First-principles data

Rh(001) on MgO(001) / r2SCAN+rVV10 (remark: this method failed a lab check: a work of adhesion's change between two substrates) / work of separation 1.11 J/m² / adhesion work (no more than twice the surface energy of the metal) 1.11 J/m² / Young–Dupré contact angle 130 °
Ba2 Bi4 Sn1 (I4/mmm) / r2SCAN+rVV10 / free-carrier plasma energy without interband screening 5.55 eV / minimum unscreened ħω_p over polarizations 3.33 eV / lowest-energy plasmon 10.37 eV / −ε′/ε″ (633 nm) 1.2 / solar absorptance α_s (opaque) 27 % / visible light transmission (VLT) through a 10 nm film 40 %
2H-MoS₂ (P6₃/mmc), potassium at the molybdenum position / r2SCAN+rVV10 with HSE06 band edges (remark: further charges may be stable) / ZPL of the conduction-band-to-defect transition (initial charge state -1) 0.80 eV / Franck–Condon relaxation energy on electron trapping by the -1 charge state 0.17 eV / average vibrational quantum for electron capture by a centre of charge -1 19 meV / lower bound on the Huang–Rhys factor S for electron capture in charge state -1 8.6 / classical barrier for nonradiative electron capture in the -1 charge state 0.59 eV / free-to-bound emission peak (radiative electron capture, initial q = -1) 0.63 eV
Co1 S4 V2 (C2/m) / r2SCAN / Co local moment -2.25 μ_B / V local moment 1.56 μ_B